Calculated properties

- Nb$_{2}$RhAu (P4/mmm, tetragonal): r²SCAN unscreened intraband plasma energy 6.10 eV, unscreened plasma energy (minimum over polarisation directions) 5.88 eV, energy of the lowest-lying plasmon 13.17 eV, localized surface plasmon resonance quality factor −ε$_{1}$/ε$_{2}$ at 633 nm 0.45, fraction of incident sunlight absorbed by an opaque specimen 34 %, luminous transmittance of a 10 nm thick film 20 %
- LaYSe2 (R-3m): r2SCAN+rVV10 unscreened intraband plasma energy 5.45 eV, unscreened plasma energy (minimum over polarisation directions) 5.34 eV, energy of the lowest-lying plasmon 11.66 eV, localized surface plasmon resonance quality factor −ε$_{1}$/ε$_{2}$ at 633 nm 0.90, fraction of incident sunlight absorbed by an opaque specimen 37 %, luminous transmittance of a 10 nm thick film 70 %
- Hf4InC2P (P-6m2): r²SCAN unscreened intraband plasma energy 4.04 eV, unscreened plasma energy (minimum over polarisation directions) 1.64 eV, energy of the lowest-lying plasmon 19.12 eV, fraction of incident sunlight absorbed by an opaque specimen 50 %, luminous transmittance of a 10 nm thick film 29 %, hyperbolic bandwidth 0.00 eV
- NiPd3Sb2 (Cmc21): r²SCAN unscreened intraband plasma energy 3.27 eV, unscreened plasma energy (minimum over polarisation directions) 3.17 eV, energy of the lowest-lying plasmon 16.69 eV, localized surface plasmon resonance quality factor −ε$_{1}$/ε$_{2}$ at 633 nm 0.27, fraction of incident sunlight absorbed by an opaque specimen 39 %, luminous transmittance of a 10 nm thick film 25 %
- YRuAl$_{4}$ (Pmma, orthorhombic): r²SCAN unscreened intraband plasma energy 3.81 eV, unscreened plasma energy (minimum over polarisation directions) 3.21 eV, energy of the lowest-lying plasmon 16.04 eV, fraction of incident sunlight absorbed by an opaque specimen 47 %, luminous transmittance of a 10 nm thick film 23 %, hyperbolic bandwidth 0.00 eV
- Sc$_{2}$IrGa$_{5}$ (I4/mmm, tetragonal): r²SCAN unscreened intraband plasma energy 5.76 eV, unscreened plasma energy (minimum over polarisation directions) 5.38 eV, energy of the lowest-lying plasmon 14.83 eV, localized surface plasmon resonance quality factor −ε$_{1}$/ε$_{2}$ at 633 nm 0.06, fraction of incident sunlight absorbed by an opaque specimen 36 %, luminous transmittance of a 10 nm thick film 18 %
- Ca$_{2}$MgAu$_{4}$Sn$_{3}$ (P$\bar{4}$m2, tetragonal): r²SCAN unscreened intraband plasma energy 5.03 eV, unscreened plasma energy (minimum over polarisation directions) 4.87 eV, energy of the lowest-lying plasmon 11.65 eV, localized surface plasmon resonance quality factor −ε$_{1}$/ε$_{2}$ at 633 nm 0.16, fraction of incident sunlight absorbed by an opaque specimen 39 %, luminous transmittance of a 10 nm thick film 32 %
- Ca$_{2}$Ir$_{3}$Ga$_{5}$ (Ibam, orthorhombic): r²SCAN unscreened intraband plasma energy 2.50 eV, unscreened plasma energy (minimum over polarisation directions) 2.30 eV, energy of the lowest-lying plasmon 14.72 eV, fraction of incident sunlight absorbed by an opaque specimen 49 %, luminous transmittance of a 10 nm thick film 29 %, hyperbolic bandwidth 0.00 eV
- Ca$_{2}$LaAu$_{3}$ (P4/mmm, tetragonal): r²SCAN unscreened intraband plasma energy 5.00 eV, unscreened plasma energy (minimum over polarisation directions) 4.44 eV, energy of the lowest-lying plasmon 10.78 eV, localized surface plasmon resonance quality factor −ε$_{1}$/ε$_{2}$ at 633 nm 1.3, fraction of incident sunlight absorbed by an opaque specimen 33 %, luminous transmittance of a 10 nm thick film 56 %
- Y$_{2}$HfPt$_{2}$ (P4/mbm, tetragonal): r²SCAN unscreened intraband plasma energy 3.23 eV, unscreened plasma energy (minimum over polarisation directions) 3.03 eV, energy of the lowest-lying plasmon 12.22 eV, fraction of incident sunlight absorbed by an opaque specimen 44 %, luminous transmittance of a 10 nm thick film 24 %, hyperbolic bandwidth 0.00 eV
- Rh2IrAl3 (P4/mmm): r²SCAN unscreened intraband plasma energy 4.43 eV, unscreened plasma energy (minimum over polarisation directions) 4.37 eV, energy of the lowest-lying plasmon 20.14 eV, fraction of incident sunlight absorbed by an opaque specimen 48 %, luminous transmittance of a 10 nm thick film 33 %, hyperbolic bandwidth 0.00 eV
- La$_{3}$NTeSe (P2$_{1}$/m, monoclinic): r2SCAN+rVV10 unscreened intraband plasma energy 1.44 eV, unscreened plasma energy (minimum over polarisation directions) 1.12 eV, energy of the lowest-lying plasmon 1.65 eV, width of the transparency window above the plasmon 0.00 eV, fraction of incident sunlight absorbed by an opaque specimen 66 %, luminous transmittance of a 10 nm thick film 71 %
- La$_{2}$Ni$_{4}$Ga$_{3}$Sn (P$\bar{4}$m2, tetragonal): r²SCAN unscreened intraband plasma energy 3.95 eV, unscreened plasma energy (minimum over polarisation directions) 2.86 eV, energy of the lowest-lying plasmon 13.29 eV, localized surface plasmon resonance quality factor −ε$_{1}$/ε$_{2}$ at 633 nm 0.40, fraction of incident sunlight absorbed by an opaque specimen 39 %, luminous transmittance of a 10 nm thick film 33 %
- YScGeSe (R3m): r²SCAN unscreened intraband plasma energy 2.19 eV, unscreened plasma energy (minimum over polarisation directions) 2.03 eV, energy of the lowest-lying plasmon 16.25 eV, fraction of incident sunlight absorbed by an opaque specimen 59 %, luminous transmittance of a 10 nm thick film 39 %, hyperbolic bandwidth 0.00 eV
- Ca$_{2}$Pt$_{4}$ZnGe$_{3}$ (P$\bar{4}$m2, tetragonal): r²SCAN unscreened intraband plasma energy 4.53 eV, unscreened plasma energy (minimum over polarisation directions) 3.32 eV, energy of the lowest-lying plasmon 14.28 eV, localized surface plasmon resonance quality factor −ε$_{1}$/ε$_{2}$ at 633 nm 0.78, fraction of incident sunlight absorbed by an opaque specimen 37 %, luminous transmittance of a 10 nm thick film 37 %
- Co$_{3}$Ga (Pmmn, orthorhombic): r²SCAN unscreened intraband plasma energy 5.91 eV, unscreened plasma energy (minimum over polarisation directions) 5.53 eV, energy of the lowest-lying plasmon 15.01 eV, localized surface plasmon resonance quality factor −ε$_{1}$/ε$_{2}$ at 633 nm 0.67, fraction of incident sunlight absorbed by an opaque specimen 31 %, luminous transmittance of a 10 nm thick film 24 %